With PET-MAD-S 1.6 (machine-learned potential), we obtain for YTlSSe (P-6m2) (-3.6% uniaxial strain along [0001]) an average volume per atom of 27.2 Å³/atom. Calculations on Cd3PBrI2 (Pm, no. 6) with r²SCAN yield an average volume per atom of 35.5 Å³/atom. Calculations on Sc4B4CO (R3m, no. 160) with PBEsol yield an average volume per atom of 10.6 Å³/atom. With r²SCAN, we obtain for Sc4CoRh2In (R-3m, no. 166) an average volume per atom of 17.8 Å³/atom.